{"formula": "As2 Mg1 P2", "sg": "P21/c", "xc": "DFT-HSE06", "strong-absorption onset (α = 10 μm⁻¹) [eV]": 2.558, "reflectance at 589 nm [%]": 30.86, "real part of the complex refractive index at 589 nm": 3.489, "absorption index k at 589 nm": 0.185, "real part of the complex refractive index at 193 nm": 2.280, "absorption index k at 193 nm": 2.557}